First-principles data

rhombohedral Sc<sub>8</sub>N<sub>5</sub> (R-3m, #166) | r2SCAN meta-GGA | first moment of the normalized scandium partial phonon density of states: 254 cm⁻¹ | first moment of the normalized nitrogen partial phonon density of states: 458 cm⁻¹
Mn(H2PO4)2·4H2O (P-1) | HSE06 hybrid DFT | theoretical minimum vertical gap between the valence and conduction bands: 5.49 eV
tetragonal MnPt<sub>12</sub>Zn<sub>3</sub> (P4/mmm, #123) | r2SCAN meta-GGA | V<sub>zz</sub> at the Mn nucleus: -0.39 ×10²¹ V/m² | electric field gradient asymmetry η at the manganese nucleus: 0.00 | magnitude of C<sub>Q</sub>(Mn): 3.12 MHz | frequency of the uppermost Mn NQR line: 0.936 MHz
orthorhombic rubidium tetrafluoroborate (RbBF<sub>4</sub>) (Pnma, #62) | r2SCAN meta-GGA | Rb RMS displacement per axis at 298 K: 0.166 angstrom | B RMS displacement per axis at 298 K: 0.165 angstrom | F RMS displacement per axis at 298 K: 0.217 angstrom
tetragonal TaRuIrGa (I-4m2, #119) | r2SCAN meta-GGA | mean atoms-in-molecules (AIM) charge on Ta: 1.56 e | mean atoms-in-molecules (AIM) charge on Ru: -0.69 e | mean atoms-in-molecules (AIM) charge on Ir: -1.33 e | mean atoms-in-molecules (AIM) charge on Ga: 0.46 e
monoclinic Ba<sub>2</sub>MgO<sub>3</sub> (C2/c, #15) | HSE06 hybrid DFT | theoretical minimum vertical gap between the valence and conduction bands: 5.08 eV
Cd5SeTe4 (R3m) | PET-OMat-S (machine-learned potential) | frequency of the lowest Γ-point optical mode (negative values denote imaginary frequencies): 21.02 cm⁻¹ | κ<sub>l</sub>,avg (300 K): 3.986 W/m-K | phonon thermal conductivity perpendicular to the c-axis at 300 K: 4.129 W/m-K | κ<sub>l</sub>,avg (300 K, no isotope scattering): 4.038 W/m-K
AlGeS (R-3m), holes | HSE06 + spin-orbit coupling | maximum power factor per unit relaxation time (PF/τ) at 300 K: 4.4 ×10¹⁰ W/(m K² s) | maximum power factor per unit relaxation time (PF/τ) at 600 K: 13 ×10¹⁰ W/(m K² s) | maximum power factor per unit relaxation time (PF/τ) at 900 K: 24 ×10¹⁰ W/(m K² s)
monoclinic ScW<sub>2</sub>N<sub>5</sub> (P2<sub>1</sub>/c, #14) | r2SCAN meta-GGA | V/N: 13 Å³ per atom
tetragonal Ba<sub>2</sub>PtO<sub>4</sub> (I4<sub>1</sub>/acd, #142) | r2SCAN + spin-orbit coupling | spin-orbit-induced spin splitting in the valence band: 0.00 meV | k-linear spin-splitting coefficient of the valence band: 0.00 eV Å | conduction-band spin splitting: 0.00 meV | conduction band spin splitting parameter α<sub>c</sub>: 0.00 eV Å
LiNa$_{2}$BrI$_{2}$ (Cmcm) | r2SCAN meta-GGA | highest zone-center phonon frequency of the computed cell: 179.5 cm⁻¹
Y2InGa (P4/mmm) | r2SCAN meta-GGA | lightness in the CIE L*a*b* color space: 79 | color coordinate a*: 1 | b* (CIELAB color): -2 | CIELAB chroma C*: 2
Sr-åkermanite (Sr2MgSi2O7) (P-421m), holes | HSE06 + spin-orbit coupling | maximum power factor per unit relaxation time (PF/τ) at 300 K: 19 ×10¹⁰ W/(m K² s) | maximum power factor per unit relaxation time (PF/τ) at 600 K: 26 ×10¹⁰ W/(m K² s) | maximum power factor per unit relaxation time (PF/τ) at 900 K: 27 ×10¹⁰ W/(m K² s)
orthorhombic BaCuF<sub>5</sub> (Immm, #71) | r2SCAN meta-GGA | RMS atomic displacement (F, a axis, 298 K): 0.133 angstrom | root-mean-square displacement of fluorine atoms along b at 298 K: 0.132 angstrom | u<sub>rms</sub> of F along c at 298 K: 0.147 angstrom
triclinic Mn<sub>12</sub>O<sub>7</sub>F<sub>17</sub> (P1, #1) | r2SCAN+U | magnetization: 1.47 T | degree of spin polarisation at the Fermi energy: 100 %
MgAl<sub>2</sub>O<sub>4</sub>(100) [Fd-3m] covered by TmMg(100) [Pm-3m] | r2SCAN+rVV10 | shortest nearest-neighbor distance across the interface: 2.09 angstrom